Calculations on CdSiF6 (space group #148) (+1% biaxial strain in the (10-10) plane) with HSE06 (remark: without LO-TO splitting) yield a highest Γ-point phonon frequency of 707 1/cm.

With r2SCAN+rVV10, we obtain for K3Sr2US6 (space group C2/m) an absolute value of the spin moment μ_S at the U site (SOC included) of 1.10 Bohr magnetons and a net spin moment μ_S from a spin-orbit calculation of 0.94 μB per formula unit.

Calculations on Fe5Ni2 (space group #12) (double counting: fixed, bands: r2scan, kelvin: 600) with r2SCAN+DMFT at 600 K with a fixed double counting, paramagnetic yield a paramagnetic DMFT band gap of 0.0 eV, a largest screened local moment along one axis from paramagnetic DMFT of 1.99 Bohr magnetons and a largest DMFT instantaneous on-site magnetic moment (z component) of 2.45 Bohr magnetons.

Calculations on RbPuV2O8 (space group #12) with r2SCAN yield a magnetic moment of 0.2 μB/atom.